Computed values

Zn2Pb3S5 (space group #166) by Hartree-Fock+SOC → calculated band-gap energy 4.71 eV